Crystal & Symmetry & Functional & ħω_p [eV] & Fermi velocity v$_{F}$ (rms) [×10⁵ m/s] & ρ$_{0λ}$ product [×10⁻¹⁶ Ω m²] & Minimum plasma frequency [eV] & Largest intraband plasma frequency [eV] & Resistivity–mean free path product along the best axis [×10⁻¹⁶ Ω m²] \\
\hline
Sr3Ca6Mg & P21/m & DFT (r2SCAN) & 2.69 & 3.19 & 23.3 & 2.49 & 2.82 & 21.1 \\
LaAlSi2 & P-3m1 & DFT (r2SCAN) & 3.72 & 6.38 & 24.3 & 1.49 & 4.43 & 17.2 \\
Mg$_{2}$Ag$_{2}$Bi & P4/mbm, no. 127 & DFT (r2SCAN) & 6.92 & 9.81 & 10.9 & 6.55 & 7.61 & 9.61 \\
Sc$_{2}$InN & P6$_{3}$/mmc, no. 194 & DFT (r2SCAN) & 4.26 & 4.66 & 13.6 & 1.88 & 5.04 & 9.90 \\
Ta$_{3}$Ru$_{4}$Ge & Pmmm, no. 47 & DFT (r2SCAN) & 4.53 & 4.19 & 10.7 & 2.70 & 6.06 & 5.96 \\
BaLa$_{5}$Zn$_{6}$ & Cmmm, no. 65 & DFT (r2SCAN) & 3.58 & 3.90 & 17.2 & 3.34 & 3.83 & 15.7 \\
YCoNiSi$_{2}$ & I-4m2, no. 119 & DFT (r2SCAN) & 5.04 & 6.15 & 12.3 & 4.46 & 6.02 & 8.70 \\
La$_{6}$Ru$_{2}$Rh & C2/m, no. 12 & DFT (r2SCAN) & 3.09 & 4.07 & 22.2 & 2.64 & 3.30 & 19.7 \\
BaCuZn$_{4}$ & C2/m, no. 12 & DFT (r2SCAN) & 3.93 & 5.26 & 17.9 & 2.21 & 4.60 & 13.4 \\
PtAuAl$_{2}$ & P4mm, no. 99 & DFT (r2SCAN) & 6.03 & 9.22 & 13.4 & 5.73 & 6.17 & 12.7 \\
AgCu2SnF8 & C2/m & r²SCAN+U & 0.68 & 0.68 & 77.5 & 0.39 & 0.89 & 48.3 \\
Ti$_{4}$ZnSnN$_{2}$ & P-6m2, no. 187 & DFT (r2SCAN) & 3.25 & 3.15 & 16.3 & 1.95 & 3.74 & 12.8 \\
LaMg$_{2}$SnSi & I4mm, no. 107 & DFT (r2SCAN) & 4.42 & 6.17 & 16.2 & 3.38 & 5.99 & 9.49 \\
BaSrMg$_{2}$Sn$_{2}$ & P-3m1, no. 164 & DFT (r2SCAN) & 1.53 & 5.41 & 120 & 1.42 & 1.71 & 108 \\
CrMnNi$_{14}$ & P4/mmm, no. 123 & DFT (r2SCAN) & 3.52 & 1.98 & 9.89 & 3.24 & 3.65 & 9.34 \\
ZrRhPdAu & Pmmm & DFT (r2SCAN) & 2.63 & 5.67 & 46.8 & 2.53 & 2.82 & 43.3 \\
CaIr$_{2}$Zn$_{9}$ & I4$_{1}$/amd, no. 141 & DFT (r2SCAN) & 3.59 & 4.76 & 19.9 & 3.49 & 3.80 & 18.3 \\
Ti3ZnAl2 & P4/mmm & DFT (r2SCAN) & 4.11 & 4.61 & 14.2 & 3.20 & 4.49 & 11.9 \\
K$_{3}$SrAc$_{2}$O$_{6}$ & C2/m, no. 12 & DFT (r2SCAN) & 0.66 & 0.86 & 108 & 0.35 & 1.03 & 49.7 \\
Au3GaAl & Pmmn & DFT (r2SCAN) & 6.31 & 10.7 & 13.8 & 5.48 & 7.22 & 11.2 \\
Cu$_{2}$Ag$_{7}$ & I4/mmm, no. 139 & DFT (r2SCAN) & 8.31 & 12.6 & 9.32 & 8.07 & 8.77 & 9.21 \\
NdCo2In & Pmma & DFT (r2SCAN) & 2.85 & 3.24 & 23.1 & 2.36 & 3.61 & 15.7 \\
K$_{3}$Mn$_{2}$I$_{8}$ & R-3m, no. 166 & r²SCAN+U+rVV10 & 1.16 & 1.88 & 77.7 & 0.18 & 1.42 & 52.5 \\
CrNi2Zn & P4/mmm & DFT (r2SCAN) & 3.25 & 2.69 & 16.3 & 3.21 & 3.27 & 14.5 \\